Calculated properties

The (11-20) surface plane of Na<sub>6</sub>WN<sub>4</sub> (P6<sub>3</sub>mc) was studied in r²SCAN, where its surface energy per unit area equals 0.58 J m-2.

The (001) surface of Cu2HgGeTe2S2 (Fmm2) was studied in r²SCAN, where its surface energy per unit area equals 0.33 J m-2.

Within r²SCAN, the (010) surface of Cs2Li2GeO4 (P-1) (ending in CsO over Li) is found to have a surface energy per unit area of 0.37 J m-2.

The (0001) surface plane of telluronevskite (Bi<sub>3</sub>TeSe<sub>2</sub>) was studied in r2SCAN+rVV10, where its surface energy per unit area equals 0.15 J m-2.